DFT results

CdAlBiTe (R3m) by DFT-r2SCAN => r2SCAN high-frequency relative permittivity 11.78
Bi2WO6 (C2/m) by DFT-r2SCAN => r2SCAN high-frequency relative permittivity 6.14